First-principles data

HfMo2N (space group #129) was studied in PET-OMat-S (machine-learned potential), where its min. optical phonon freq. at Γ (imag. as negative) equals 78.81 1/cm.
C4H14O8P2Zn (space group #15) was studied in r2SCAN+rVV10, where its P 3p electron count per atom (filled states) equals 1.3, its occupied P 3p band center relative to the valence band maximum equals -4.95 eV, its O 2p electron count per atom (filled states) equals 5.1 and its occupied O 2p band center relative to the valence band maximum equals -2.88 eV.
Within r2SCAN with HSE06 band edges, Li on Mg's site in Mg3TeO6 (space group R-3) is found to have an emission FWHM at 300 K for electron capture in charge state 0 of 0.75 eV.
Within r2SCAN+rVV10, amorphous Al69Si31 oxide (remark: a learned potential made the glass) is found to have a mass per unit volume of 2.90 g/cm³.
Cu3NbSe2S2 (space group #35) was studied in r²SCAN, where its formation enthalpy equals -0.7 eV/atom.
Within HSE06, Y7Cu16O29(BO3) (space group #1) (remark: the magnetic order is undecided) is found to have a largest site-resolved magnetic moment of 0.71 μB and a net magnetization of 0.00 T.
Within r²SCAN, SrRh3Cu2 (space group #191) is found to have a largest magnetic moment from the spin density integrated over an atomic sphere of 0.49 μB.
Hf6PtSn2 (space group #189) was studied in r²SCAN, where its real relative permittivity (n² − k²) at 633 nm equals 0.19 and its imaginary permittivity ε″ at 633 nm equals 22.
Within r2SCAN + SOC, VCo5Ni6 (space group Immm) is found to have a spin magnetisation of 1.03 T.
a trigonal calcium iodide (0001)/rhombohedral RbPrSe2(0001) stack was studied in r2SCAN+rVV10, where its work of separation equals 0.15 J/m2, its minimum atom–atom distance between film and substrate equals 3.87 Å and its interface dipole potential step ΔV equals 0.74 eV.
Within PET-OMat-S+D3(BJ) (machine-learned potential), the point defect Cd_Ag in AgC2N2H4S (space group #2) (1 in 6) (remark: doubtful: the cell isn't fully relaxed) is found to have a ΔE_sub of -0.4 eV.
ScZr5Ga3 (space group #193) was studied in r²SCAN, where its free-carrier plasma frequency equals 3.41 eV, its rms electron group velocity at E_F equals 3.42 ×10⁵ m/s, its resistivity–mean free path product (ρλ) equals 15.6 ×10⁻¹⁶ Ω m², its ħω_p,min equals 2.36 eV, its maximum plasma energy ħω_p equals 4.87 eV and its ρλ product along the best axis equals 7.84 ×10⁻¹⁶ Ω m².
Within r2SCANh, Cr3Ir (space group Pm-3n) is found to have a m_spin(Cr) of 2.86 μB.
Within r²SCAN, MgRhCuIn (space group #47) is found to have a reflectance at 450 nm of 44 %, a reflectance at 550 nm of 46 %, a reflectance at 633 nm of 51 % and a reflectance at 650 nm of 53 %.
Within r2SCAN+U, Rb3Cu2PdCl9 (space group #164) is found to have a formation enthalpy of -1.3 eV/atom.
Within r2SCAN+rVV10, TiTaTe4 (space group #10) is found to have a maximum ρλ over the transport axes of 208 ×10⁻¹⁶ Ω m².
CrNi5 (space group #189) was studied in r2SCAN + SOC, where its spin magnetisation equals 0.99 T.
Within r2SCAN with HSE06 band edges, the point defect Ge_i in BaGe4O9 (barium tetragermanate) (space group #150) (remark: further charges may be stable; The perfect crystal gains by a distortion that a defect or a carrier set off in another calculation, so it is probably unstable at 0 K, and these numbers are for the undistorted form) is found to have a zero-phonon line energy E_ZPL for capture of an electron by the defect with charge +4 of 2.66 eV, a relaxation energy for electron capture in charge state +4 of 1.46 eV, a mean phonon energy ħω for electron capture at q = +4 of 25 meV, a HR factor S, lower limit (e⁻ capture, charge state +4) of 58.3, a classical CC-diagram barrier to nonradiative electron trapping by a defect of charge +4 of 0.24 eV and a free-to-bound emission peak (radiative electron capture, initial q = +4) of 1.19 eV.
Within LDA, LiAgPtSn (space group #216) is found to have a computed E_g of 0.0 eV.
Se substituting for I (site 1 of 2) in CsRb2YI6 (space group R3) (1 in 18) was studied in r²SCAN, where its ΔE_sub equals 1.9 eV.
Sc5Mg2Ni2Pd (space group P4/mbm) was studied in r²SCAN, where its shortest Sc–Ni distance equals 2.55 Å, its shortest Sc–Pd distance equals 2.85 Å and its shortest Mg–Ni distance equals 3.00 Å.
Fdd2 Sr3As4(010) on Pnma CsPbBr3(010) was studied in r2SCAN+rVV10 with HSE06 band edges, where its valence band offset (film relative to the substrate) equals 0.755 eV and its conduction band offset (film relative to the substrate) equals 0.219 eV.
Na3Sr2PaS6 (space group #12) was studied in r2SCAN + SOC, where its valence-band spin splitting equals 0.00 meV, its linear spin-splitting coefficient for holes equals 0.00 eV Å, its SOC-induced conduction-band spin splitting equals 0.00 meV and its k-linear conduction-band spin-splitting coefficient equals 0.00 eV Å.
Within r²SCAN, AlSiP (space group #160) is found to have a hole Fröhlich mass of 0.52 m_0 and a Fröhlich-model mass m* of conduction electrons of 0.56 m_0.